DFT results

* YCr₆Ge₆(10-11) surface in P6/mmm, No. 191, 11.6 Å thick: HSE (remark: doubtful: it includes the strain energy of another functional's geometry) surface energy γ 1.96 J/m^2
* Sc₁₀Nb₆C₁₅(100) surface in Im-3m, No. 229: r²SCAN surface energy γ 1.47 J/m^2
* ordered Hg₀.₂Cd₀.₈S(310) surface in I-4, No. 82: r2SCAN+rVV10 surface energy γ 0.65 J/m^2
* ErCoB in Pnma, (101) surface, no spin: r²SCAN surface energy γ 1.52 J/m^2
* GeSiSe3 in P21/c, (010) surface: r2SCAN+D4 (remark: perhaps lowered by a distortion) surface energy γ 0.22 J/m^2
* CoSn in P6/mmm, (10-13) surface: r²SCAN surface energy γ 1.18 J/m^2
* TiNiGe in Pnma, (210) surface, no spin: r²SCAN surface energy γ 1.88 J/m^2
* WNiBe in Imma, (211) surface, no spin: r²SCAN surface energy γ 3.15 J/m^2